First-principles data

Crystal, Symmetry, Functional, Result
W2Si, P-31m, r²SCAN, conventional cell volume 159.3 Å³; number of formula units Z 3
PtSnS4, P3m1, r²SCAN+D3(BJ), unit-cell volume (6 atoms) 126.4 Å³
MgIrCuGa, F-43m, r²SCAN, unit-cell volume 224.2 Å³; number of formula units Z 4
CoFe3Mo, Cm, EAM (force field), volume of the conventional unit cell 123.3 Å³; number of formula units Z 2
MoAl5, P6322, MACE-MPA-0 (machine-learned potential), unit cell volume (Z = 2) 182.0 Å³
Ca2C2I, P-1, r²SCAN, conventional cell volume (Z = 2) 226.4 Å³
RhNiGe2, Pmn2_1, r²SCAN, volume of the conventional unit cell (8 atoms) 114.6 Å³
Pb5NiHo, P2/m, r²SCAN, unit cell volume 1156 Å³; number of atoms in the cell 42
Hg3Se2Te, P3m1, GGA-PBEsol, volume of the unit cell (Z = 1) 185.0 Å³; volume per atom 30.83 Å³
CaCeCuO4, Aem2, DFT-LDA, volume of the conventional unit cell 333.9 Å³; number of atoms in the cell 28; volume per atom 11.93 Å³
chalcopyrite AlAgS2, -, r²SCAN+rVV10, volume of the unit cell (Z = 4) 335.4 Å³
GaInV4, C2/m, optB88-vdW, unit cell volume 182.4 Å³; number of formula units Z 2